Calculated properties

Calculations on CuAlTe2 (space group R3m) (+4.5% uniaxial strain along [1-100]) with GGA-PBEsol yield a lowest zone-centre optic mode frequency (negative when imaginary) of 37.65 1/cm.
With HSE, we obtain for NbPt2Cu (space group Pmmm) (same cell size and shape as WPt2Cu) a lowest zone-centre optic mode frequency (negative when imaginary) of 105.2 1/cm.
Calculations on ZnGa2SiN4 (space group Pmm2) with r²SCAN yield a lowest zone-centre optic mode frequency (negative when imaginary) of 140.3 1/cm, a lattice thermal conductivity at 300 K, averaged over x, y and z of 53.13 W m⁻¹ K⁻¹ and an average lattice thermal conductivity of the isotopically pure crystal at 300 K of 56.94 W m⁻¹ K⁻¹.
With GGA-PBEsol, we obtain for La2ZnO4 (space group I4/mmm) a lowest zone-centre optic mode frequency (negative when imaginary) of 115.7 1/cm.